1. CoFe7 (Fm-3m): DFT-HSE06 (remark: doubtful) volume per atom 12.6 Å³ per atom
2. FeInHf₂O₆ (P1̄): r2SCAN+U volume per atom 13.7 Å³ per atom